Within r2SCAN, NdRh6Ge4 in P-6m2 (at 12 GPa) is found to have a volume of 15 Å³ per atom.
The (11-20) surface of NiBa2P in R3m (4.1 Å slab) was studied in PBEsol, where its mean distance to the nearest neighbour equals 2.573 Å, its distance between the film's outermost nuclei equals 2.457 Å and its shortest distance between two atoms equals 2.180 Å.